Computed values

1. monoclinic Ag2PbS2Se2Zr (space group C2, monoclinic): GGA-PBEsol volume of the unit cell (Z = 2) 387.2 Å³, volume per atom 24.20 Å³
2. bcc Sn (space group Im-3m, cubic): MACE-MPA-0 (machine-learned potential) unit-cell volume (2 atoms) 54.69 Å³